DFT results

MgRuZn$_2$ (P4/mmm, No. 123)
functional: r²SCAN
formation energy relative to the convex hull: 82 meV per atom
cohesion energy: 2.86 eV atom⁻¹
total density of states (TDOS) at E$_F$: 0.42 per eV per atom
band value of the electronic specific heat coefficient: 4.00 mJ/(mol K²)
theoretical density: 7.42 g/cm³

BaGeSnZn$_2$ (I4mm, No. 107)
functional: r²SCAN
formation energy relative to the convex hull: 23 meV per atom
cohesion energy: 2.86 eV atom⁻¹
total density of states (TDOS) at E$_F$: 0.18 per eV per atom
band value of the electronic specific heat coefficient: 2.10 mJ/(mol K²)
theoretical density: 6.42 g/cm³
formation energy with SOC: -0.434 eV atom⁻¹

NbTaVW (F-43m, No. 216)
functional: r²SCAN
formation energy relative to the convex hull: 77 meV per atom
cohesion energy: 6.80 eV atom⁻¹
total density of states (TDOS) at E$_F$: 0.84 per eV per atom
band value of the electronic specific heat coefficient: 7.88 mJ/(mol K²)
theoretical density: 12.73 g/cm³
formation energy with SOC: -0.032 eV atom⁻¹
observed: NbTaVW (Im-3m): density 12.65 g/cm³ (polycrystal, as-cast)

Ag$_3$Au$_2$Pd$_3$ (Pmmm, No. 47)
functional: r²SCAN
formation energy relative to the convex hull: 0.0 meV per atom
cohesion energy: 3.58 eV atom⁻¹
total density of states (TDOS) at E$_F$: 0.32 per eV per atom
band value of the electronic specific heat coefficient: 6.00 mJ/(mol K²)
theoretical density: 13.15 g/cm³
formation energy with SOC: -0.115 eV atom⁻¹

B$_{12}$Y (Fm-3m, No. 225)
functional: r²SCAN
formation energy relative to the convex hull: 0.0 meV per atom
cohesion energy: 6.30 eV atom⁻¹
total density of states (TDOS) at E$_F$: 0.07 per eV per atom
band value of the electronic specific heat coefficient: 2.2 mJ/(mol K²)
theoretical density: 3.46 g/cm³
observed: density 3.44 g/cm³ (cubic)

CaEuCu2Sb2 (P-3m1, trigonal)
functional: r²SCAN
formation energy relative to the convex hull: 0.0 meV per atom
cohesion energy: 3.67 eV atom⁻¹
total density of states (TDOS) at E$_F$: 0.14 per eV per atom
band value of the electronic specific heat coefficient: 1.98 mJ/(mol K²)
theoretical density: 6.49 g/cm³
formation energy with SOC: -0.814 eV atom⁻¹

Rh$_{16}$Si$_7$Zr$_6$ (Fm-3m, No. 225)
functional: r²SCAN
formation energy relative to the convex hull: 11 meV per atom
cohesion energy: 6.31 eV atom⁻¹
total density of states (TDOS) at E$_F$: 0.50 per eV per atom
band value of the electronic specific heat coefficient: 34.5 mJ/(mol K²)
theoretical density: 9.26 g/cm³

Mo2Rh9Pd (P4/mmm)
functional: r²SCAN
formation energy relative to the convex hull: 23 meV per atom
cohesion energy: 5.52 eV atom⁻¹
total density of states (TDOS) at E$_F$: 0.78 per eV per atom
band value of the electronic specific heat coefficient: 22.0 mJ/(mol K²)
theoretical density: 12.06 g/cm³

Ge$_4$IrPd$_3$Y$_2$ (P-4m2, No. 115)
functional: r²SCAN
formation energy relative to the convex hull: 46 meV per atom
cohesion energy: 5.11 eV atom⁻¹
total density of states (TDOS) at E$_F$: 0.49 per eV per atom
band value of the electronic specific heat coefficient: 11.5 mJ/(mol K²)
theoretical density: 9.02 g/cm³
formation energy with SOC: -0.791 eV atom⁻¹

YMgRhSi2 (C2/m)
functional: r²SCAN
formation energy relative to the convex hull: 107 meV per atom
cohesion energy: 4.86 eV atom⁻¹
total density of states (TDOS) at E$_F$: 0.41 per eV per atom
band value of the electronic specific heat coefficient: 4.90 mJ/(mol K²)
theoretical density: 4.91 g/cm³

Ti4WCo5 (P4/mmm)
functional: r²SCAN
formation energy relative to the convex hull: 37 meV per atom
cohesion energy: 5.32 eV atom⁻¹
total density of states (TDOS) at E$_F$: 0.54 per eV per atom
band value of the electronic specific heat coefficient: 12.7 mJ/(mol K²)
theoretical density: 8.32 g/cm³
formation energy with SOC: -0.287 eV atom⁻¹

Na3Sc2PaSe6 (C2/m)
functional: r²SCAN
formation energy relative to the convex hull: 23 meV per atom
cohesion energy: 4.46 eV atom⁻¹
total density of states (TDOS) at E$_F$: 0.51 per eV per atom
band value of the electronic specific heat coefficient: 14.4 mJ/(mol K²)
theoretical density: 4.94 g/cm³
formation energy with SOC: -1.719 eV atom⁻¹

Se$_2$Si$_2$Y$_5$ (Cmce, No. 64)
functional: r²SCAN
formation energy relative to the convex hull: 102 meV per atom
cohesion energy: 5.19 eV atom⁻¹
total density of states (TDOS) at E$_F$: 0.63 per eV per atom
band value of the electronic specific heat coefficient: 13.23 mJ/(mol K²)
theoretical density: 5.18 g/cm³

CrCs$_2$Cu$_2$Te$_4$ (C2/m, No. 12)
functional: r2SCAN+rVV10
formation energy relative to the convex hull: 9 meV per atom
cohesion energy: 3.27 eV atom⁻¹
total density of states (TDOS) at E$_F$: 0.30 per eV per atom
band value of the electronic specific heat coefficient: 6.30 mJ/(mol K²)
theoretical density: 5.94 g/cm³
formation energy with SOC: -0.644 eV atom⁻¹

Au$_2$Cs$_5$Pt (Pbam, No. 55)
functional: r²SCAN
formation energy relative to the convex hull: 39 meV per atom
cohesion energy: 2.20 eV atom⁻¹
total density of states (TDOS) at E$_F$: 0.60 per eV per atom
band value of the electronic specific heat coefficient: 11.28 mJ/(mol K²)
theoretical density: 5.73 g/cm³
formation energy with SOC: -0.157 eV atom⁻¹

Ca2Ag2Ga3 (C2/m)
functional: r²SCAN
formation energy relative to the convex hull: 92 meV per atom
cohesion energy: 3.00 eV atom⁻¹
total density of states (TDOS) at E$_F$: 0.40 per eV per atom
band value of the electronic specific heat coefficient: 6.65 mJ/(mol K²)
theoretical density: 5.71 g/cm³

Rh$_2$Y (P6$_3$/mmc, No. 194)
functional: r²SCAN
formation energy relative to the convex hull: 35 meV per atom
cohesion energy: 5.74 eV atom⁻¹
total density of states (TDOS) at E$_F$: 0.60 per eV per atom
band value of the electronic specific heat coefficient: 4.23 mJ/(mol K²)
theoretical density: 9.27 g/cm³

Mn$_3$Si$_5$U$_2$ (P4/mnc, No. 128)
functional: r²SCAN
formation energy relative to the convex hull: 0.0 meV per atom
cohesion energy: 4.83 eV atom⁻¹
total density of states (TDOS) at E$_F$: 0.74 per eV per atom
band value of the electronic specific heat coefficient: 17.5 mJ/(mol K²)
theoretical density: 8.40 g/cm³
formation energy with SOC: -0.449 eV atom⁻¹
observed: density 8.45 g/cm³ (tetragonal, directly measured, not X-ray)

Ca$_2$Ga$_3$Ni$_4$Sn (P-4m2, No. 115)
functional: r²SCAN
formation energy relative to the convex hull: 87 meV per atom
cohesion energy: 3.88 eV atom⁻¹
total density of states (TDOS) at E$_F$: 0.54 per eV per atom
band value of the electronic specific heat coefficient: 12.7 mJ/(mol K²)
theoretical density: 6.20 g/cm³
formation energy with SOC: -0.421 eV atom⁻¹

Hf$_2$LaRh$_2$ (I4/mmm, No. 139)
functional: r²SCAN
formation energy relative to the convex hull: 53 meV per atom
cohesion energy: 6.22 eV atom⁻¹
total density of states (TDOS) at E$_F$: 0.81 per eV per atom
band value of the electronic specific heat coefficient: 9.50 mJ/(mol K²)
theoretical density: 10.46 g/cm³
formation energy with SOC: -0.714 eV atom⁻¹

Ba2ZnGa3 (Cm)
functional: r²SCAN
formation energy relative to the convex hull: 41 meV per atom
cohesion energy: 2.80 eV atom⁻¹
total density of states (TDOS) at E$_F$: 0.51 per eV per atom
band value of the electronic specific heat coefficient: 7.26 mJ/(mol K²)
theoretical density: 5.89 g/cm³

Mg3HfPt4 (Pmma)
functional: r²SCAN
formation energy relative to the convex hull: 0.0 meV per atom
cohesion energy: 5.27 eV atom⁻¹
total density of states (TDOS) at E$_F$: 0.25 per eV per atom
band value of the electronic specific heat coefficient: 4.64 mJ/(mol K²)
theoretical density: 13.19 g/cm³
formation energy with SOC: -0.969 eV atom⁻¹

GeLaNi$_2$ (R-3m, No. 166)
functional: r²SCAN
formation energy relative to the convex hull: 27 meV per atom
cohesion energy: 4.84 eV atom⁻¹
total density of states (TDOS) at E$_F$: 0.61 per eV per atom
band value of the electronic specific heat coefficient: 5.72 mJ/(mol K²)
theoretical density: 7.58 g/cm³

AgAl$_6$ (P-1, No. 2)
functional: r²SCAN
formation energy relative to the convex hull: 52 meV per atom
cohesion energy: 3.45 eV atom⁻¹
total density of states (TDOS) at E$_F$: 0.36 per eV per atom
band value of the electronic specific heat coefficient: 5.95 mJ/(mol K²)
theoretical density: 3.94 g/cm³

Ga$_6$Sc$_5$Y (Immm, No. 71)
functional: r²SCAN
formation energy relative to the convex hull: 77 meV per atom
cohesion energy: 4.06 eV atom⁻¹
total density of states (TDOS) at E$_F$: 0.43 per eV per atom
band value of the electronic specific heat coefficient: 12.1 mJ/(mol K²)
theoretical density: 5.25 g/cm³

BiNSc$_4$Sn (Cmcm, No. 63)
functional: r²SCAN
formation energy relative to the convex hull: 36 meV per atom
cohesion energy: 4.91 eV atom⁻¹
total density of states (TDOS) at E$_F$: 0.47 per eV per atom
band value of the electronic specific heat coefficient: 7.70 mJ/(mol K²)
theoretical density: 5.97 g/cm³
formation energy with SOC: -1.118 eV atom⁻¹

B$_{12}$Ba$_2$H$_{12}$ (Fm-3, No. 202)
functional: r²SCAN
formation energy relative to the convex hull: 120 meV per atom
cohesion energy: 4.41 eV atom⁻¹
total density of states (TDOS) at E$_F$: 0.40 per eV per atom
band value of the electronic specific heat coefficient: 24.7 mJ/(mol K²)
theoretical density: 2.42 g/cm³

LiTl (Cmce, No. 64)
functional: r²SCAN
formation energy relative to the convex hull: 86 meV per atom
cohesion energy: 1.99 eV atom⁻¹
total density of states (TDOS) at E$_F$: 0.33 per eV per atom
band value of the electronic specific heat coefficient: 1.58 mJ/(mol K²)
theoretical density: 7.88 g/cm³
formation energy with SOC: -0.208 eV atom⁻¹
observed: LiTl (β-brass type, Pm-3m): formation enthalpy -53.6 kJ/mol, or -0.278 eV/atom (298 K)

BiRhY (F-43m, No. 216)
functional: r²SCAN
formation energy relative to the convex hull: 9 meV per atom
cohesion energy: 4.79 eV atom⁻¹
total density of states (TDOS) at E$_F$: 0.95 per eV per atom
band value of the electronic specific heat coefficient: 6.69 mJ/(mol K²)
theoretical density: 9.13 g/cm³
formation energy with SOC: -0.807 eV atom⁻¹

AgCu$_2$F$_8$Ge (P-1, No. 2)
functional: r2SCAN+U
formation energy relative to the convex hull: 95 meV per atom
total density of states (TDOS) at E$_F$: 0.44 per eV per atom
band value of the electronic specific heat coefficient: 12.4 mJ/(mol K²)
theoretical density: 4.86 g/cm³

CaGa$_3$Zn$_2$ (P6/mmm, No. 191)
functional: r²SCAN
formation energy relative to the convex hull: 135 meV per atom
cohesion energy: 2.49 eV atom⁻¹
total density of states (TDOS) at E$_F$: 0.32 per eV per atom
band value of the electronic specific heat coefficient: 4.56 mJ/(mol K²)
theoretical density: 5.65 g/cm³

TiNbSi2As2 (P4mm)
functional: r²SCAN
formation energy relative to the convex hull: 16 meV per atom
cohesion energy: 5.02 eV atom⁻¹
total density of states (TDOS) at E$_F$: 0.31 per eV per atom
band value of the electronic specific heat coefficient: 4.38 mJ/(mol K²)
theoretical density: 6.02 g/cm³